DFT-r2SCAN run on tetragonal CuPdZrSi2 [I-4m2] finished: E above hull = 0.0 meV per atom, cohesive energy = 5.30 eV/atom, N(EF) = 0.26 per eV per atom, bare Sommerfeld coefficient = 3.10 mJ/(mol K²), mass density = 7.02 g/cm^3
DFT-r2SCAN run on rhombohedral Ga2Au4MgBa [R-3m] finished: E above hull = 110 meV per atom, cohesive energy = 3.38 eV/atom, N(EF) = 0.39 per eV per atom, bare Sommerfeld coefficient = 7.36 mJ/(mol K²), mass density = 10.61 g/cm^3, SOC-corrected formation energy = -0.490 eV/atom
PBEsol+DMFT run on hexagonal Co7Ti [P-6m2] finished: Sommerfeld constant = 55.320 mJ/(mol K²)
DFT-PBEsol run on cubic PbPdTi6 [Pm-3] finished: lowest ω_opt(Γ) (< 0 if imaginary) = 105.7 cm-1, average linear thermal expansion coefficient at 300 K = 10.41 ppm/K, macroscopic Grüneisen parameter at 300 K = 1.719, Cp(300 K) = 195.68 J/(mol K), entropy at 298.15 K = 255.76 J/(mol K)
DFT-r2SCAN run on orthorhombic NbTaB4 [Immm] finished: E above hull = 32 meV per atom, cohesive energy = 7.25 eV/atom, N(EF) = 0.32 per eV per atom, bare Sommerfeld coefficient = 4.62 mJ/(mol K²), mass density = 9.57 g/cm^3, SOC-corrected formation energy = -0.718 eV/atom
DFT-r2SCAN run on cubic Co4MoHf [F-43m] finished: E above hull = 93 meV per atom, cohesive energy = 5.23 eV/atom, N(EF) = 0.91 per eV per atom, bare Sommerfeld coefficient = 12.84 mJ/(mol K²), mass density = 10.78 g/cm^3, SOC-corrected formation energy = -0.080 eV/atom
r²SCAN+rVV10 run on rhombohedral ZnY8As3Te4 [R-3m] finished: E above hull = 29 meV per atom, cohesive energy = 5.04 eV/atom, N(EF) = 0.22 per eV per atom, bare Sommerfeld coefficient = 8.3 mJ/(mol K²), mass density = 5.85 g/cm^3, SOC-corrected formation energy = -1.557 eV/atom
r²SCAN+rVV10 run on (TiO2)0.62(ZrO2)0.38 glass (remark: a learned potential made the glass) finished: phonon entropy Sph (T = 300 K) = 2.10 k_B per atom, ZPVE = 72.6 meV per atom
DFT-PBEsol run on SrCaO2 [R-3m] finished: Cp(300 K) = 89.08 J/(mol K), entropy at 298.15 K = 95.24 J/(mol K), direction-averaged n(0) = 1.973, refractive index difference ne − no = 0.002
r²SCAN+rVV10 run on AcCl3 [P63/m] finished: phonon entropy Sph(50 K) = 18.0 J/(mol K), phonon entropy Sph(100 K) = 52.8 J/(mol K), phonon entropy Sph(200 K) = 108.8 J/(mol K), phonon entropy Sph(298 K) = 146.0 J/(mol K), phonon entropy Sph(600 K) = 214.0 J/(mol K), phonon entropy Sph(1000 K) = 264.4 J/(mol K)
DFT-r2SCAN run on Ba3SrZn8 [P3m1] finished: E above hull = 52 meV per atom, cohesive energy = 1.82 eV/atom, N(EF) = 0.53 per eV per atom, bare Sommerfeld coefficient = 15.0 mJ/(mol K²), mass density = 5.81 g/cm^3
PBEsol+DMFT run on cubic PdPtHfY [F-43m] finished: Sommerfeld constant = 7.584 mJ/(mol K²)